Compound	Symmetry	Functional	Result
In5BP2As4	#99	MACE-MPA-0 (machine-learned potential)	unit cell volume (Z = 1) 268.0 Å³; volume per atom 22.33 Å³
TiWNbC3	#38	PET-MAD-S 1.6 (machine-learned potential)	cell volume (Z = 2) 130.8 Å³
Sn4CuCo	#123	DFT (r2SCAN)	conventional cell volume (Z = 1) 124.0 Å³
CuY2Ge3	#25	DFT (r2SCAN)	cell volume 119.9 Å³; number of formula units Z 1